Simulation summary

Crystal, Symmetry, Theory, Result
niobium(IV) chloride (NbCl₄), C2/m, r2SCAN+rVV10, average Bader volume of Nb 11.9 Å³; average Bader volume of Cl 27.4 Å³
AgIn₂SbO₆, R3, DFT-r2SCAN, average Bader volume of Ag 18.0 Å³; average Bader volume of In 12.0 Å³; average Bader volume of Sb 9.4 Å³; average Bader volume of O 13.2 Å³
CsVF₄, P2/c, r2SCAN+U, average Bader volume of Cs 32.5 Å³; average Bader volume of V 7.9 Å³; average Bader volume of F 14.7 Å³
Mg8Pd2Ag, C2/m, DFT-r2SCAN, average Bader volume of Mg 7.8 Å³; average Bader volume of Pd 48.8 Å³; average Bader volume of Ag 46.7 Å³
CrNi₂Ir₂, Immm, DFT-r2SCAN, average Bader volume of Cr 8.9 Å³; average Bader volume of Ni 10.3 Å³; average Bader volume of Ir 16.4 Å³
Pd12AuB4, Im-3, DFT-r2SCAN, average Bader volume of Pd 16.1 Å³; average Bader volume of Au 17.5 Å³; average Bader volume of B 6.2 Å³
K₂HgPt(CN)₆·2H₂O, P2₁/c, r2SCAN+rVV10, average Bader volume of K 20.4 Å³; average Bader volume of Hg 23.2 Å³; average Bader volume of Pt 20.4 Å³; average Bader volume of C 11.7 Å³; average Bader volume of O 19.9 Å³; average Bader volume of N 22.2 Å³
TlOsH₂Br₈, C2/m, r2SCAN+rVV10, average Bader volume of Tl 31.8 Å³; average Bader volume of Os 14.8 Å³; average Bader volume of H 4.7 Å³; average Bader volume of Br 34.1 Å³
V₃Rh, Immm, DFT-r2SCAN, average Bader volume of V 11.4 Å³; average Bader volume of Rh 18.8 Å³
Rb2CaCu2Cl6, C2/m, r2SCAN+rVV10, average Bader volume of Rb 29.0 Å³; average Bader volume of Ca 12.9 Å³; average Bader volume of Cu 15.4 Å³; average Bader volume of Cl 32.6 Å³
AgTa₂F₁₂, P1̄, r2SCAN+rVV10, average Bader volume of Ag 14.9 Å³; average Bader volume of Ta 8.8 Å³; average Bader volume of F 14.7 Å³
MgHfTeO₆, P3̄1c, DFT-r2SCAN, average Bader volume of Mg 5.3 Å³; average Bader volume of Hf 10.0 Å³; average Bader volume of Te 8.4 Å³; average Bader volume of O 13.9 Å³
C₁₂H₂₄Cl₂CuMn₂N₄O₈, P1̄, r2SCAN+rVV10, average Bader volume of N 12.8 Å³; average Bader volume of H 5.5 Å³; average Bader volume of Cu 10.7 Å³; average Bader volume of Mn 10.8 Å³; average Bader volume of C 7.1 Å³; average Bader volume of O 16.1 Å³
Tm3Fe4Ge4, Immm, DFT-r2SCAN, average Bader volume of Tm 15.2 Å³; average Bader volume of Fe 14.2 Å³; average Bader volume of Ge 21.4 Å³
PtCu₆Ga₂, C2/c, DFT-r2SCAN, average Bader volume of Pt 18.9 Å³; average Bader volume of Cu 11.9 Å³; average Bader volume of Ga 12.2 Å³
Y3NiPt2Sn3, P-62m, DFT-r2SCAN, average Bader volume of Y 15.0 Å³; average Bader volume of Ni 16.4 Å³; average Bader volume of Pt 28.1 Å³; average Bader volume of Sn 23.7 Å³
Ca₄Sn₃GeN₈, R3̄m, DFT-r2SCAN, average Bader volume of Ca 11.3 Å³; average Bader volume of Sn 11.7 Å³; average Bader volume of Ge 9.2 Å³; average Bader volume of N 14.1 Å³
K3TbDy2O6, C2/m, DFT-r2SCAN, average Bader volume of K 18.5 Å³; average Bader volume of Tb 14.3 Å³; average Bader volume of Dy 13.8 Å³; average Bader volume of O 15.9 Å³
wurtz-kesterite Li₂ZnGeSe₄, -, DFT-r2SCAN, average Bader volume of Li 3.9 Å³; average Bader volume of Zn 14.9 Å³; average Bader volume of Ge 15.7 Å³; average Bader volume of Se 37.3 Å³
Ca2Cu3Ga4Si, P-4m2, DFT-r2SCAN, average Bader volume of Ca 13.7 Å³; average Bader volume of Cu 17.4 Å³; average Bader volume of Ga 18.7 Å³; average Bader volume of Si 20.4 Å³
PdGeBi, C2/m, DFT-r2SCAN, average Bader volume of Pd 20.5 Å³; average Bader volume of Ge 18.7 Å³; average Bader volume of Bi 28.0 Å³
ScTiTe4, P2/m, r2SCAN+rVV10, average Bader volume of Sc 11.4 Å³; average Bader volume of Ti 11.1 Å³; average Bader volume of Te 37.5 Å³
Y₂Mg₇, R3̄m, DFT-r2SCAN, average Bader volume of Y 23.9 Å³; average Bader volume of Mg 20.4 Å³
Sr2Au3Ga2, Cmcm, DFT-r2SCAN, average Bader volume of Sr 18.7 Å³; average Bader volume of Au 29.6 Å³; average Bader volume of Ga 18.3 Å³